DFT results

crystal; space group; case; method; remark; result
In₂Al₃GaP₆; P1; -; r²SCAN+D3(BJ)-ATM; -; "ε∞ (isotropic average) 8.370; n∞ (orientational average) 2.893"
CuCdVO₄; Cmcm; -; PBEsol; doubtful; "ε∞ (isotropic average) 6.578; n∞ (orientational average) 2.565"
ZnCdSn3O8; Cm; +1.5% uniaxial strain along [010], other dimensions held; r²SCAN+D3(BJ)-ATM; -; "ε∞ (isotropic average) 3.990; n∞ (orientational average) 1.998"
Sr₂AgAuO₄; C2/m; -; r2SCAN; doubtful; "ε∞ (isotropic average) 8.182; n∞ (orientational average) 2.861"
SrCaU₂O₈; P2/m; -; r2SCAN; -; "ε∞ (isotropic average) 5.651; n∞ (orientational average) 2.377"
SrH₄O₂BrCl; Cm; -; PBEsol; -; "ε∞ (isotropic average) 2.498; n∞ (orientational average) 1.581"
KLi₂VSe₄; I4̄2m; -; r2SCAN; doubtful; "ε∞ (isotropic average) 5.721; n∞ (orientational average) 2.392"
monoclinic Cu₂SiS₃; Cc; +1.2% uniaxial strain along [001]; PBEsol; doubtful; "ε∞ (isotropic average) 9.461; n∞ (orientational average) 3.076"
CdAgPO4; I-4; -; AM05; -; "ε∞ (isotropic average) 3.161; n∞ (orientational average) 1.778; linear birefringence (e-ray index minus o-ray index) -0.039"
Cd2Zn3S3Se2; Imm2; -; PBEsol; doubtful; "ε∞ (isotropic average) 6.823; n∞ (orientational average) 2.612"
BaSr₂Mg₂O₅; C2/m; -; r²SCAN+D3(BJ)-ATM; -; "ε∞ (isotropic average) 3.655; n∞ (orientational average) 1.912"
CsLiZnS₂; C2/c; -; r2SCAN; -; "ε∞ (isotropic average) 4.225; n∞ (orientational average) 2.056"
BaSr₂CaSe₃S; Pm; -; PBEsol; -; "ε∞ (isotropic average) 5.439; n∞ (orientational average) 2.332"
Rb₂NaRhI₅Br; Cm; -; LDA; doubtful; "ε∞ (isotropic average) 4.641; n∞ (orientational average) 2.154"
SrCa₃Te₂S₂; Cmmm; -; PBEsol; -; "ε∞ (isotropic average) 5.974; n∞ (orientational average) 2.444"
MgIn2S4; P-42m; -; PBEsol; -; "ε∞ (isotropic average) 5.625; n∞ (orientational average) 2.372; linear birefringence (e-ray index minus o-ray index) -0.081"